Calculated properties

Q: What does r2SCAN meta-GGA give for the Zr-Pd compound ZrPd7 (I4/mmm, no. 139)?
A: The stiffness matrix element C11 is 235 GPa, the stiffness matrix element C12 is 149 GPa, the stiffness matrix element C13 is 154 GPa, the stiffness matrix element C33 is 238 GPa, the stiffness matrix element C44 is 92.1 GPa and the stiffness matrix element C66 is 93.8 GPa.

Q: What does r2SCAN+rVV10 give for the tin telluride SnTe2 (P21/m, no. 11)?
A: The stiffness matrix element C11 is 30.4 GPa, the stiffness matrix element C12 is 29.7 GPa, the stiffness matrix element C13 is 12.4 GPa, the stiffness matrix element C22 is 94.3 GPa, the stiffness matrix element C23 is 22.3 GPa and the stiffness matrix element C33 is 30.0 GPa.

Q: What does r2SCAN+rVV10 give for C6H18Cl4N2Pt (P21/c, no. 14)?
A: The stiffness matrix element C44 is 8.9 GPa, the stiffness matrix element C55 is 7.9 GPa, the stiffness matrix element C66 is 7.9 GPa, the stiffness matrix element C15 is -2.6 GPa, the stiffness matrix element C25 is 1.5 GPa and the stiffness matrix element C35 is -1.4 GPa.

Task: estimate the r2SCAN meta-GGA result for LuWO4Cl (P-1).
Answer: stiffness matrix element C11 111 GPa, stiffness matrix element C12 77.3 GPa, stiffness matrix element C13 44.9 GPa, stiffness matrix element C22 144 GPa, stiffness matrix element C23 51.7 GPa and stiffness matrix element C33 103 GPa

Task: estimate the r2SCAN+U result for pyrochlore Mn2In2O7.
Answer: stiffness matrix element C11 389 GPa, stiffness matrix element C12 134 GPa and stiffness matrix element C44 99.4 GPa

Q: What does r2SCAN meta-GGA give for Sr2Zn3O5 (Immm)?
A: The stiffness matrix element C11 is 176 GPa, the stiffness matrix element C12 is 63.5 GPa, the stiffness matrix element C13 is 60.3 GPa, the stiffness matrix element C22 is 194 GPa, the stiffness matrix element C23 is 139 GPa and the stiffness matrix element C33 is 254 GPa.

Q: What does r2SCAN meta-GGA give for the barium scandium silicide BaScSi (P4/nmm, no. 129)?
A: The stiffness matrix element C11 is 85.3 GPa, the stiffness matrix element C12 is 6.5 GPa, the stiffness matrix element C13 is 31.0 GPa, the stiffness matrix element C33 is 48.0 GPa, the stiffness matrix element C44 is 14.1 GPa and the stiffness matrix element C66 is 29.5 GPa.

Q: What does r2SCAN meta-GGA give for the barium strontium aluminum oxide BaSrAl4O8 (P-31m, no. 162)?
A: The stiffness matrix element C11 is 202 GPa, the stiffness matrix element C12 is 93.1 GPa, the stiffness matrix element C13 is 55.0 GPa, the stiffness matrix element C33 is 153 GPa, the stiffness matrix element C44 is 47.9 GPa and the stiffness matrix element C15 is -1.3 GPa.

Task: estimate the r2SCAN meta-GGA result for the sodium palladium hydride Na2PdH2 (I4/mmm, no. 139).
Answer: stiffness matrix element C11 48.0 GPa, stiffness matrix element C12 23.5 GPa, stiffness matrix element C13 14.6 GPa, stiffness matrix element C33 73.6 GPa, stiffness matrix element C44 20.5 GPa and stiffness matrix element C66 23.6 GPa

Task: estimate the r2SCAN meta-GGA result for Ag4SiSe4 (Cm, no. 8).
Answer: stiffness matrix element C11 64.8 GPa, stiffness matrix element C12 38.3 GPa, stiffness matrix element C13 35.0 GPa, stiffness matrix element C22 64.9 GPa, stiffness matrix element C23 35.0 GPa and stiffness matrix element C33 55.5 GPa

Q: What does r2SCAN meta-GGA give for La2O(CN2)2 (C2/c, no. 15)?
A: The stiffness matrix element C11 is 168 GPa, the stiffness matrix element C12 is 65.2 GPa, the stiffness matrix element C13 is 67.5 GPa, the stiffness matrix element C22 is 163 GPa, the stiffness matrix element C23 is 77.3 GPa and the stiffness matrix element C33 is 145 GPa.

Task: estimate the r2SCAN meta-GGA result for Zr2Al3 (Fdd2).
Answer: stiffness matrix element C11 246 GPa, stiffness matrix element C12 55.2 GPa, stiffness matrix element C13 49.3 GPa, stiffness matrix element C22 211 GPa, stiffness matrix element C23 75.6 GPa and stiffness matrix element C33 220 GPa